rhombohedral cesium rubidium copper antimonide Cs2Rb3CuSb2 (space group R-3m) by HSE → calculated energy band gap 1.6 eV
monoclinic tantalum molybdenum selenide TaMoSe4 (space group Cm), two-dimensional crystal, layer number N = 1 by HSE12s+SOC → calculated energy band gap 0.4 eV
triclinic Cd(CH4N2S)2(SCN)2 (space group P-1) by r2SCAN+rVV10 → calculated energy band gap 3.9 eV
monoclinic bismuth cadmium sulfide Bi2CdS4 (space group C2/m), after r2SCAN+rVV10 structural relaxation by CAM-B3LYP → calculated energy band gap 4.4 eV
monoclinic sodium calcium yttrium bromide NaCa2YBr8 (space group P2/m) by HSE → calculated energy band gap 5.2 eV
monoclinic silver nickel manganese oxide Ag2NiMnO4 (space group P2/m) by r2SCAN+U → calculated energy band gap 0.6 eV
Ba4PdPtBr2 (space group P2/m) by r2SCAN+rVV10 → calculated energy band gap 0.0 eV
triclinic CsOsHBr6 (space group P-1) by HSE → calculated energy band gap 1.4 eV